Calculated properties

[r2SCAN meta-GGA] TiMn₃Ir₂Al₂ in P4̄m2: distance to the convex hull = 1 meV/atom, atomization energy per atom = 5.12 eV per atom, N(EF) = 0.50 per eV per atom, unrenormalized Sommerfeld coefficient γ0 = 9.36 mJ/(mol K²), ρ = 9.57 g/cm³, ΔHf (incl. SOC) = -0.643 eV per atom